Computed values

Compound & Symmetry & Case & experiment & Method & Remark & Transverse speed of sound in a polycrystal [km/s] & Elastic Debye temperature [K] \\
\hline
HfZrMn2Fe2P4 & C222 & - & - & MACE-MPA-0 (machine-learned potential) & - & 3.212 & 456.3 \\
Sc$_4$PtCo$_2$Ga & R$\bar{3}$m, rhombohedral & - & - & r²SCAN & - & 3.057 & 392.7 \\
Pt$_8$NiAu & P4/m, tetragonal & - & - & MACE-MPA-0 (machine-learned potential) & - & 1.682 & 227.1 \\
SrSbAsO$_6$ & P$\bar{3}$1c, trigonal & - & - & SevenNet-l3i5 (machine-learned potential) & - & 3.110 & 428.1 \\
NbO$_2$ & C2/m, monoclinic & - & NbO2 (tetragonal, I41/a): transverse speed of sound 4.041 km/s (296 K, Hill average from single-crystal constants, ultrasonic pulse), Debye temperature 597.1 K (298 K, from elastic constants, Hill average from single-crystal constants, ultrasonic pulse) & GGA-PBEsol & - & 2.994 & 424.3 \\
Ca$_2$CdTe$_3$ & Immm, orthorhombic & lattice fixed to that of Ca$_2$MgTe$_3$ & - & GGA-PBEsol & - & 2.077 & 223.4 \\
SrAg$_2$GeS$_2$Se$_2$ & P1, triclinic & ordering with P1 symmetry, 56% of pairs unlike & - & PET-OMAD-S (machine-learned potential) & - & 1.718 & 201.3 \\
Pd$_2$InAl & P6$_3$/mmc, hexagonal & - & - & GGA-PBEsol & - & 2.329 & 305.4 \\
Cr$_3$WSi$_8$ & C222, orthorhombic & - & - & GGA-PBEsol & - & 4.641 & 667.4 \\
Fe$_4$NiPt$_3$ & I4/mmm, tetragonal & - & - & MACE-MPA-0 (machine-learned potential) & - & 2.530 & 353.9 \\
TiS2 & Pa-3 & - & TiS2 (P-3m1): Debye temperature 234 K (powder, calorimetric, from T^3 term, counting one atom per formula unit, low-temperature heat capacity) & vdW-DF2 & - & 3.587 & 444.4 \\
MnIrZn4 & C2/m & - & - & r²SCAN & - & 2.777 & 384.4 \\
Zn$_5$SeS$_3$Te & Cm, monoclinic & - & - & Stillinger-Weber (force field) & - & 2.728 & 323.2 \\
Rb$_2$TlKH$_4$ & Cmmm, orthorhombic & - & - & GGA-PBEsol & - & 1.669 & 194.2 \\
CoRhNi$_4$Al$_8$ & P2/m, monoclinic & - & - & PET-OMat-S (machine-learned potential) & - & 4.024 & 558.3 \\
Zr$_{12}$O$_3$N & P312, trigonal & - & - & MACE-MPA-0 (machine-learned potential) & - & 2.921 & 369.9 \\
SnSiS$_2$Se$_2$ & C2, monoclinic & - & - & DFT-LDA & - & 1.797 & 204.0 \\
Tl2Pb2S3 & C2/m & - & - & rVV10 & - & 1.358 & 146.3 \\
CrFe5Si2 & I4/mmm & - & - & GGA-PBEsol & doubtful & 3.930 & 598.0 \\
Ti$_5$CuNi$_2$ & P4/mmm, tetragonal & - & - & EAM (force field) & - & 2.385 & 322.6 \\
YCuSnSe$_2$S & Cc, monoclinic & - & - & SevenNet-l3i5 (machine-learned potential) & - & 1.707 & 196.7 \\
Sc6Zn2CS & C2/m & - & - & HSE & - & 3.542 & 437.1 \\
EuLaPd$_2$Sb$_2$ & P$\bar{3}$m1, trigonal & - & - & GGA-PBEsol & - & 1.849 & 212.9 \\
HfTaRh$_2$ & P$\bar{1}$, triclinic & - & - & r²SCAN & - & 1.916 & 251.5 \\
Cu$_3$AsSeS$_3$ & R3m, rhombohedral & - & - & PET-OMat-S (machine-learned potential) & - & 2.222 & 276.4 \\
Co$_5$Pd & P4/mmm, tetragonal & - & - & GGA-PBEsol & - & 3.205 & 477.3 \\
Zr3MoZn2 & Cmmm & - & - & HSE & - & 2.471 & 311.3 \\